Simulation summary

Task: estimate the hybrid DFT (HSE06) result for perovskite CaNbO3.
Answer: calculated band gap E_g 0.00 eV